We ran LDA on orthorhombic AlInO2Cl2 (Pmm2) and found that its unit cell volume (6 atoms) is 98.15 Å³.

When monoclinic Cs2LiCu2Fe2TaSe8 (P2) is calculated with r²SCAN, the unit cell volume (16 atoms) is 493.6 Å³.

We ran MACE-MPA-0 (machine-learned potential) on TiCuAl3 (P3m1) and found that its conventional cell volume (5 atoms) is 82.05 Å³.

When orthorhombic Mn3Fe2B2 (Amm2) is calculated with r²SCAN, the unit cell volume is 142.1 Å³ and the number of formula units Z is 2.

We ran r²SCAN on orthorhombic RbSr2PuO5 (Immm) and found that its unit cell volume (18 atoms) is 320.6 Å³.

When Sr4AlSbO8 (C2/m) is calculated with PET-MAD-S 1.6 (machine-learned potential), the cell volume (Z = 2) is 382.1 Å³ and the volume per atom is 13.65 Å³.

When trigonal Ga6N2P3As (P3m1) is calculated with optPBE-vdW, the unit-cell volume (Z = 1) is 220.3 Å³.

We ran r²SCAN on Ba12Lu23AuO48 (P1) and found that its unit cell volume is 1260 Å³, its number of atoms in the cell is 84 and its volume per atom is 15.00 Å³.

We ran LAK on PtPd2Al (P4/mmm) and found that its unit cell volume (Z = 1) is 61.51 Å³ and its volume per atom is 15.38 Å³.

When orthorhombic SrAu2SiS4 (I222) is calculated with r2SCAN+rVV10, the unit cell volume is 368.3 Å³ and the number of formula units Z is 2.

When monoclinic ScSb15Br48 (Cm) is calculated with HSE06+D3, the cell volume is 4027 Å³, the number of formula units Z is 2 and the volume per atom is 31.46 Å³.

When cubic In4SbAs3 (P-43m) is calculated with PBE, the volume of the unit cell is 250.2 Å³ and the number of formula units Z is 1.